First-principles data

We ran r²SCAN on RbVMnO6 in Imma (remark: another spin order may be lower) and found that its magnetic moment is 1.00 μB per formula unit.